Simulation summary

At the r2SCAN+SOC level, Y2C3 [I-43d] (remark: The undoped crystal's own electrons and holes change the coefficient by 10 μV/K or more up to 10²¹ per cm³ at 300 K, up to 10²¹ at 600 K and up to 10²¹ at 900 K, and the second set's often at heavier doping and lower temperature too. Those values, of which some even have their sign reversed, hang on the overlap, and on giving electrons and holes the same relaxation time. r2SCAN can close a real gap. HSE06 gives these bands no gap) shows a n_i(300 K) of 4.9e+20 per cm³, a n_i(600 K) of 7.3e+20 per cm³ and a n_i(900 K) of 1e+21 per cm³. At the r2SCAN+SOC level, NaCl-type LaSb (remark: The undoped crystal's own electrons and holes change the coefficient by 10 μV/K or more up to 10²⁰ per cm³ at 300 K, up to 10²⁰ at 600 K and up to 10²⁰ at 900 K, and the second set's often at heavier doping and lower temperature too. Those values, of which some even have their sign reversed, hang on the overlap, and on giving electrons and holes the same relaxation time. r2SCAN can close a real gap. HSE06 gives these bands no gap) shows a n_i(300 K) of 1.2e+20 per cm³, a n_i(600 K) of 1.4e+20 per cm³ and a n_i(900 K) of 1.8e+20 per cm³.